DFT results

Formula & Space group & Functional & Result \\
\hline
ZrCoGe & #129 & DFT (PBEsol) & volume of the unit cell (6 atoms) 91.88 Å³ \\
Nb2Rh3 & I4/mmm & DFT (PBEsol) & volume of the unit cell 153.7 Å³; number of formula units Z 2 \\
anticotunnite lithium oxide & - & rigid-ion Morse (force field) & volume of the unit cell 93.15 Å³; number of atoms in the cell 12 \\
RbFeF6 & R-3m & hybrid DFT (HSE06) & volume of the unit cell (hexagonal axes, Z = 3) 391.5 Å³ \\
Ni2PtAgCu4 & #25 & DFT (r2SCAN) & volume of the unit cell (8 atoms) 99.35 Å³; volume per atom 12.42 Å³ \\
KC & #71 & hybrid DFT (HSE06) & volume of the unit cell (Z = 4) 211.6 Å³ \\
SrCaS2 & P4/mmm & hybrid DFT (HSE06) & volume of the unit cell (4 atoms) 101.9 Å³ \\
CdGeNP & #156 & DFT (PBE) & volume of the unit cell 74.81 Å³; number of atoms in the cell 4; volume per atom 18.70 Å³ \\